r²SCAN gives Ba3CuNb2O9 (space group C2/m) (remark: elastically unstable) a stiffness matrix element C<sub>46</sub> of 70.2 GPa.

r2SCAN with spin–orbit coupling gives holes in gallium orthoniobate (GaNbO<sub>4</sub>) (space group C2/m) a highest power factor normalised by the relaxation time at 300 K of 20 ×10¹⁰ W/(m K² s), a highest power factor normalised by the relaxation time at 600 K of 35 ×10¹⁰ W/(m K² s) and a highest power factor normalised by the relaxation time at 900 K of 42 ×10¹⁰ W/(m K² s).